crystal; symmetry; functional; remark; result
orthorhombic RuAg; Pmma; BEEF-vdW; -; "conventional cell volume (Z = 2) 65.41 Å³; volume per atom 16.35 Å³"
monoclinic MoRuGe4; P2_1/m; GGA-PBEsol; -; unit-cell volume (12 atoms) 183.5 Å³
orthorhombic Cd2SeSO8; Amm2; PBE+D3(BJ); -; "volume of the unit cell 335.5 Å³; number of atoms in the cell 24"
MgPdF5; Cm; r2SCAN meta-GGA; -; cell volume (Z = 4) 393.4 Å³
orthorhombic La3Pt4Zn4; Immm; r2SCAN meta-GGA; -; "unit cell volume 449.0 Å³; number of formula units Z 2"
tetragonal MgGeSi2N4; I-4; PET-OMat-S (machine-learned potential); -; cell volume (Z = 2) 186.5 Å³
tetragonal ScZrCoZn; P4mm; r2SCAN meta-GGA; -; "unit cell volume (4 atoms) 69.32 Å³; volume per atom 17.33 Å³"
Cs2SnHgBr6; R-3; r2SCAN meta-GGA; -; "cell volume V (hexagonal axes) 1111 Å³; number of atoms in the cell 30"
NaNiTi2O6; C222; PBE+U; -; "cell volume V 358.4 Å³; number of atoms in the cell 20"
hexagonal BaHOBr; P6_3mc; optB88-vdW; -; unit-cell volume (Z = 2) 189.6 Å³
rhombohedral Ag3NiAl4; R3; PET-OMat-S (machine-learned potential); -; "conventional cell volume (hexagonal axes) 376.6 Å³; number of formula units Z 3"
rhombohedral Sn4As3; R-3m; PET-MAD-S 1.6 (machine-learned potential); -; unit cell volume (hexagonal axes, Z = 3) 537.3 Å³
triclinic MnReSb8; P1; MACE-MPA-0 (machine-learned potential); -; conventional cell volume (10 atoms) 267.1 Å³
M'-YTaO4; -; r2SCAN+rVV10; -; conventional cell volume (12 atoms) 145.7 Å³
orthorhombic NaLaRu2O6; Imm2; MACE-MPA-0 (machine-learned potential); -; "unit-cell volume 240.8 Å³; number of atoms in the cell 20"
orthorhombic In2GaAs3; C222_1; MACE-MPA-0 (machine-learned potential); -; unit cell volume (24 atoms) 664.6 Å³
monoclinic SrSnTe2; P2_1/c; r2SCAN+rVV10; -; conventional cell volume (16 atoms) 569.0 Å³
monoclinic Ga3AlP2As2; Cm; GGA-PBEsol; -; "conventional cell volume 342.8 Å³; number of formula units Z 2; volume per atom 21.42 Å³"
cubic PtS; Fm-3m; GFN1-xTB (tight binding); -; "unit cell volume 135.8 Å³; number of formula units Z 4"
Cs3TeO4Cl; P-43m; MACE-MPA-0 (machine-learned potential); -; "unit cell volume 275.1 Å³; number of atoms in the cell 9; volume per atom 30.57 Å³"
L10 FeNi; P4/mmm; r2SCAN meta-GGA; -; "conventional cell volume 22.50 Å³; number of atoms in the cell 2"
orthorhombic NaSi5Ge; Cmc2_1; GGA-PBEsol; -; "volume of the conventional unit cell 540.7 Å³; number of formula units Z 4; volume per atom 19.31 Å³"
CsPt2Se3; R-3m; LAK; -; unit-cell volume (hexagonal axes, Z = 6) 1075 Å³
hexagonal AuSn; P6/mmm; HSE03; doubtful: it relaxed to a cell whose proportions differ from the given one's by over 8%; unit cell volume (6 atoms) 146.4 Å³